Simulation summary

Formula & Symmetry & Case & Theory & Intragranular κ$_{lat}$ along the a axis (grain size 100 nm) [W/m-K] & b-axis lattice thermal conductivity of a single 100 nm grain [W/m-K] & Lattice thermal conductivity along the c axis within a single 100 nm grain [W/m-K] \\
\hline
zinc molybdate (ZnMoO$_4$) & P2$_1$/c & at T = 300 K & DFT-r2SCAN & 1.5 & 1.2 & 1.8 \\
triclinic bismuth nickelate & - & at T = 300 K & r2SCAN+U & 2.4 & 2.2 & 2.1 \\
Zn$_2$PdO$_4$ & P4$_1$22 & at T = 300 K & DFT-r2SCAN & 6.1 & 6.1 & 6.9 \\
BeSiAsP & I212121 & at 300 K & DFT-r2SCAN & 25 & 26 & 17 \\
delta-manganese orthogermanate & - & at T = 600 K & r2SCAN+U & 3.2 & 3.0 & 5.2 \\
Sr2NI & R-3m & at 300 K & r2SCAN+rVV10 & 3.0 & 3.0 & 1.9 \\